DFT results

rhombohedral LaY₂ScIn₄ (space group R3̄m) was studied in GGA-PBEsol, where its conventional cell volume (hexagonal axes, 24 atoms) equals 616.3 Å³.
TiIrCuAl (space group F-43m) was studied in r2SCAN+D3(BJ)-ATM, where its volume of the conventional unit cell equals 220.8 Å³ and its number of formula units Z equals 4.
Within GGA-PBE, hexagonal NiSe (space group P63/mmc) is found to have a cell volume V of 61.92 Å³ and a number of formula units Z of 2.
tetragonal MgLa₂Y (space group P4mm) was studied in SCAN, where its cell volume equals 129.7 Å³, its number of atoms in the cell equals 4 and its volume per atom equals 32.43 Å³.
α-SnSe (space group Pnma) was studied in MACE-MPA-0 (a learned potential that was trained on PBE), at its own relaxed structure and not DFT's, where its unit cell volume equals 230.0 Å³ and its number of atoms in the cell equals 8.
Within LDA+SOC, orthorhombic CsInZnSe₂ (space group Cmme) is found to have a cell volume V of 617.9 Å³ and a number of atoms in the cell of 20.
orthorhombic TiRuO₄ (space group Cmmm) was studied in GGA-PBE, where its unit cell volume equals 129.5 Å³, its number of formula units Z equals 2 and its volume per atom equals 10.79 Å³.
hexagonal Gd₂Cu₂GeSn (space group P6̄m2) was studied in HSE, where its volume of the unit cell (6 atoms) equals 127.4 Å³.
Within MS2, cubic TiRhBi (space group F4̄3m) is found to have a unit-cell volume of 239.2 Å³ and a number of formula units Z of 4.
Within r²SCAN, tetragonal Ni₁₅Zn₄Al (space group P4/mmm) is found to have a cell volume (20 atoms) of 220.2 Å³ and a volume per atom of 11.01 Å³.
Within LAK, IrAl2 (space group P-62m) is found to have a cell volume of 130.9 Å³ and a number of formula units Z of 3.
Within r²SCAN, FePt2Cu (space group R-3m) is found to have a volume of the unit cell (hexagonal axes, Z = 3) of 165.6 Å³.
trigonal Sn₆C₅Ge (space group P3m1) was studied in optB88-vdW, where its cell volume V (Z = 1) equals 223.2 Å³ and its volume per atom equals 18.60 Å³.
Within PET-OMat-S (machine-learned potential), monoclinic CaTi₂S₄ (space group C2/m) is found to have a conventional cell volume (14 atoms) of 286.3 Å³.
trigonal Hf₂ZrSn₂Se₁₀ (space group P3̄m1) was studied in HSE06+D3, where its cell volume V (Z = 1) equals 391.5 Å³.
monoclinic YTiO₃ (space group P2₁) was studied in r2SCAN+U, where its cell volume (20 atoms) equals 259.4 Å³.
Within r2SCAN+rVV10, tetragonal LaFeB (space group P4/nmm) is found to have a cell volume (6 atoms) of 109.6 Å³ and a volume per atom of 18.27 Å³.
Within PET-OMat-S (machine-learned potential), monoclinic HfNbAl₆ (space group C2/m) is found to have a cell volume of 266.1 Å³ and a number of atoms in the cell of 16.
Within MACE-MPA-0 (machine-learned potential), orthorhombic CrNi₃ (space group Pmmm) is found to have a unit-cell volume (Z = 1) of 44.46 Å³.
Within r²SCAN, Hf6PdGa2 (space group P-62m) is found to have a cell volume of 177.1 Å³ and a number of formula units Z of 1.
Ba2Pd3Si5 (space group Ibam) was studied in r²SCAN, where its cell volume equals 794.8 Å³ and its number of atoms in the cell equals 40.
hexagonal ZrTi₂ (space group P6/mmm) was studied in r²SCAN, where its unit cell volume equals 58.95 Å³ and its number of atoms in the cell equals 3.
V2GeC (space group P63/mmc) was studied in r2SCAN+rVV10, where its unit cell volume (Z = 2) equals 93.12 Å³.
cubic Pt₂CuGa (space group Fm3̄m) was studied in r²SCAN, where its volume of the unit cell equals 222.9 Å³, its number of atoms in the cell equals 16 and its volume per atom equals 13.93 Å³.
Within DFT-LDA, orthorhombic perovskite CdSnO₃ is found to have a volume of the conventional unit cell of 236.7 Å³, a number of atoms in the cell of 20 and a volume per atom of 11.84 Å³.
orthorhombic LaRhGe (space group Pmmn) was studied in r2SCAN+rVV10, where its cell volume equals 388.6 Å³ and its number of atoms in the cell equals 18.
tetragonal SrCaSi₂N₄ (space group I4̄) was studied in r²SCAN, where its volume of the conventional unit cell equals 201.4 Å³, its number of formula units Z equals 2 and its volume per atom equals 12.59 Å³.
Within GGA-PBEsol, orthorhombic CsZnCd₃PAs₂ (space group Fmmm) is found to have a cell volume V (Z = 8) of 1611 Å³ and a volume per atom of 25.18 Å³.
Within r2SCAN+rVV10, La2Sc4Ge3O2 (space group I4/mmm) is found to have a unit cell volume of 440.1 Å³, a number of formula units Z of 2 and a volume per atom of 20.00 Å³.
hexagonal Y₃Rh₂AuZn₃ (space group P6̄2m) was studied in r²SCAN, where its unit cell volume (Z = 1) equals 174.2 Å³.
hexagonal ScHf (space group P6̄m2) was studied in GGA-PBEsol, where its unit cell volume equals 44.46 Å³, its number of formula units Z equals 1 and its volume per atom equals 22.23 Å³.
Within SevenNet-l3i5 (machine-learned potential), Na2AlGaSe4 (space group I-42m) is found to have a volume of the unit cell (16 atoms) of 379.5 Å³ and a volume per atom of 23.72 Å³.